[MACE-MPA-0 (machine-learned potential)] Hf3TiN4 (P4/mmm): cell volume = 89.97 Å³, number of formula units Z = 1, volume per atom = 11.25 Å³